Nb7P4 (C2/m) was studied in DFT (r2SCAN), where its cell volume (Z = 4) equals 694.3 Å³.
Within DFT (PBE), Hf2NTe (Pmm2) is found to have a unit cell volume of 71.95 Å³, a number of atoms in the cell of 4 and a volume per atom of 17.99 Å³.
Within PET-OMat-S (machine-learned potential), MgHfCuZn (F-43m) is found to have a conventional cell volume of 266.1 Å³, a number of formula units Z of 4 and a volume per atom of 16.63 Å³.
Within r2SCAN+D3(BJ)-ATM, Cu2Al (P-3m1) is found to have a unit-cell volume (Z = 2) of 73.12 Å³ and a volume per atom of 12.19 Å³.
Y5Lu3Sb8 (R-3m) was studied in DFT (PBEsol), where its unit cell volume (hexagonal axes, Z = 3) equals 1345 Å³.
La2Co2Sn2C (C2/m) was studied in DFT (r2SCAN), where its unit cell volume (Z = 2) equals 289.9 Å³.
Within DFT (PBEsol), thortveitite (Sc2Si2O7) (C2/m) is found to have a cell volume (Z = 2) of 253.0 Å³.
TaV2C (Cmcm) was studied in DFT (r2SCAN), where its unit cell volume equals 201.8 Å³, its number of atoms in the cell equals 16 and its volume per atom equals 12.61 Å³.
Within DFT (PBEsol), AgCu5 (P4/mmm) is found to have a unit cell volume (Z = 1) of 73.61 Å³.
Sr2MgWO6 (I4/m) was studied in DFT (r2SCAN), where its unit cell volume (Z = 2) equals 247.4 Å³.
CsAgCdTe2 (I-4m2) was studied in SevenNet-0 (machine-learned potential), where its cell volume (Z = 2) equals 358.8 Å³.
B3 BeSe was studied in PBE+D3(BJ)+SOC, where its volume of the conventional unit cell equals 135.9 Å³ and its number of atoms in the cell equals 8.
AgTlSe2 (R-3m) was studied in WC, where its volume of the conventional unit cell (hexagonal axes, 12 atoms) equals 270.9 Å³ and its volume per atom equals 22.57 Å³.
Within DFT (r2SCAN), LaGdAl2O6 (R32) is found to have a cell volume (hexagonal axes, 30 atoms) of 318.9 Å³.
KAsO2 (R-3m) was studied in SevenNet-0 (machine-learned potential), where its cell volume V (hexagonal axes) equals 173.1 Å³ and its number of formula units Z equals 3.
AuGaBrCl3 (P1) was studied in r2SCAN+rVV10, where its volume of the unit cell (6 atoms) equals 169.8 Å³.
cubic TiO2 (Fm-3m) was studied in DFT (PBEsol), where its cell volume V (12 atoms) equals 109.7 Å³.
Within MACE-MPA-0 (machine-learned potential), CrRh3 (P-6m2) is found to have a unit cell volume of 54.41 Å³, a number of formula units Z of 1 and a volume per atom of 13.60 Å³.
Mn2VO3(PO4) (Cm) was studied in r2SCAN+U, where its cell volume V equals 265.1 Å³, its number of atoms in the cell equals 22 and its volume per atom equals 12.05 Å³.
V2MoS6 (P63/mmc) was studied in r2SCAN+rVV10, where its volume of the conventional unit cell equals 318.6 Å³ and its number of formula units Z equals 2.
Y3P2Bi (P-3m1) was studied in SevenNet-0 (machine-learned potential), where its unit-cell volume (Z = 2) equals 302.3 Å³.
K3AgF4 (I4/mmm) was studied in DFT (r2SCAN), where its unit-cell volume (16 atoms) equals 282.6 Å³ and its volume per atom equals 17.66 Å³.
Sn2Se3 (Pnma) was studied in PET-OMAD-S (machine-learned potential), where its conventional cell volume (Z = 4) equals 517.2 Å³ and its volume per atom equals 25.86 Å³.
Within DFT (PBEsol), BaSrSnTiO6 (Pmmm) is found to have a unit cell volume (Z = 1) of 130.0 Å³.
Within DFT (PBE), Ho2Sc2Co7Si2 (Pbam) is found to have a volume of the conventional unit cell (26 atoms) of 383.0 Å³ and a volume per atom of 14.73 Å³.
Within DFT (LDA), CuAuSn (F-43m) is found to have a unit cell volume (12 atoms) of 229.3 Å³.
Within DFT (PBEsol), NiAgCu4Al2 (R3m) is found to have a cell volume V (hexagonal axes) of 300.4 Å³ and a number of formula units Z of 3.
Ti5HfN6 (P-3m1) was studied in HISS, where its unit cell volume equals 115.3 Å³ and its number of formula units Z equals 1.
Within DFT (r2SCAN), alpha-NaFeO2-type LiInSe2 (R-3m) is found to have a cell volume (hexagonal axes, 12 atoms) of 260.1 Å³ and a volume per atom of 21.68 Å³.
Mg4CoPt3Sb4 (P-43m) was studied in hybrid DFT (HSE06), where its volume of the unit cell (Z = 1) equals 239.5 Å³ and its volume per atom equals 19.96 Å³.
Within DFT (r2SCAN), Nb5P4 (I4/m) is found to have a volume of the unit cell (Z = 2) of 321.8 Å³ and a volume per atom of 17.88 Å³.
CdHg3Se4 (Cm) was studied in Stillinger-Weber (force field), where its volume of the unit cell equals 448.5 Å³ and its number of formula units Z equals 2.